Simulation summary

r²SCAN run on ScHfIrZn (F-43m) finished: shear modulus = 61.6 GPa, Young's modulus = 163 GPa, Poisson ratio = 0.32, density = 11.4 g/cm³, hydrostatic bulk modulus = 150 GPa, universal anisotropy index = 0.20
r2SCAN+rVV10 run on Nb₂O₄(SeO₃) (P-1), no spin finished: volume = 13.2 Å³/atom
r2SCAN with HSE06 band edges run on ordered In₀.₂₅Al₀.₇₅P (P-43m), vacancy on the In sublattice, in the growth that favours it most (remark: further charges may be stable) finished: formation energy with Fermi level in mid gap = 3.63 eV
PET-MAD-S 1.6 (machine-learned potential) run on Sn3SeTeS (C2) (remark: doubtful: the cell and its end members may not have kept one structure) finished: energy of mixing from Sn3SeTe2 and Sn3SeS2 in the Immm structure = 19.79 meV/atom
r2SCAN+rVV10 run on KPb₂(CO₃)₂F (P6₃/mmc) finished: highest phonon frequency = 1511 cm-1, highest longitudinal phonon frequency at gamma = 1511 cm-1, mean phonon frequency = 442 cm-1, Debye temperature of the mean phonon frequency = 848 K, widest phonon gap = 327 cm-1, zero point energy = 82.2 meV/atom
PBEsol run on YCd₂BiO₆ (R3), neutral native O interstitial, 30-atom cell finished: calculated widest gap near the Fermi level = 1.528 eV, calculated gap between filled and empty levels = 0.456 eV
r²SCAN run on Sc2IrCuGa4 (Amm2) finished: absorption of a small sphere in water (400 to 700 nm) = 14 μm²/μm³, absorption of a small sphere in water (700 to 1350 nm) = 5.2 μm²/μm³
r2SCAN+U run on TiTaO₄ (Cmm2) finished: mean electron mass = 2.30 m_e
r²SCAN run on Hf₃Ni₂Cu₃ (P-62m) finished: reflectance (450 nm) = 53 %, reflectance (550 nm) = 49 %, reflectance (633 nm) = 51 %, reflectance (650 nm) = 53 %
r2SCAN+rVV10 run on Hg2ZnTe3 (Cc) finished: mean phonon frequency = 98 cm-1, Debye temperature of the mean phonon frequency = 188 K, widest phonon gap = 21 cm-1, zero point energy = 18.3 meV/atom, isochoric specific heat at 298 K = 0.172 J/(g K)
r²SCAN run on InRuO4 (P2/c) finished: electron density of states mass = 7.3 m_e, effective density of conduction states at 300 K = 5e+20 per cm³, distance to the next conduction band of its spin = 0.11 eV, hole mass = 3.4 m_e, hole density of states mass = 3.8 m_e, effective density of valence states at 300 K = 1.8e+20 per cm³
r²SCAN run on BaLaCdTaO₆ (Cm) finished: field gradient Vzz (Ba) = -10.9 ×10²¹ V/m², field gradient's asymmetry (Ba) = 0.65, quadrupole coupling size (Ba) = 62.2 MHz, highest NQR line (Ba) = 33.2 MHz, field gradient Vzz (La) = -10.1 ×10²¹ V/m², field gradient's asymmetry (La) = 0.34
r2SCAN with spin–orbit coupling run on LiCaAlN₂ (P2₁/c), holes finished: Seebeck coefficient at 300 K (doping 1e+18 per cm³) = 668 μV/K, Seebeck coefficient at 300 K (doping 1e+19 per cm³) = 471 μV/K, Seebeck coefficient at 300 K (doping 1e+20 per cm³) = 280 μV/K, Seebeck coefficient at 300 K (doping 1e+21 per cm³) = 126 μV/K
r²SCAN run on HfRh₂As₂ (P-3m1) finished: energy of formation = -0.73 eV/atom
HSE06 run on Mg₆Hf₂ZrIn₃ (C2/m), at 6 GPa finished: density of states within about 0.4 eV of the Fermi level = 0.337 states/eV per atom
r2SCAN with HSE06 band edges run on bismuth tetratitanate (Bi₂Ti₄O₁₁) (C2/c), vacancy on the Ti sublattice, site 8f at 0.15 0.26 0.02 (remark: further charges may be stable) finished: zero phonon line (electron capture at charge +1) = 2.35 eV, relaxation energy (electron capture at charge +1) = 1.15 eV, mean phonon energy (electron capture at charge +1) = 77 meV, lower bound on the Huang Rhys factor (electron capture at charge +1) = 14.9, classical barrier to nonradiative capture (electron capture at charge +1) = 0.32 eV, emission peak if radiative (electron capture at charge +1) = 1.21 eV